Calculated properties

a-HfO1.71N0.19/GaSb; dielectric-dependent PBE0 (remark: a learned potential made the glass; this method failed its lab check); calculated insulator gap 5.296 eV
a-Y0.6Ti0.4O1.7/MoS2 monolayer; dielectric-dependent PBE0 (remark: a learned potential made the glass; this method failed its lab check); calculated insulator gap 5.472 eV